Simulation summary

[r2SCAN+rVV10 with HSE06 band edges] K3OI in Pm-3m, O vacancy, in the growth that favours it most (remark: further charges may be stable): ΔH_f (E_F = E_VBM + E_g/2) = 0.37 eV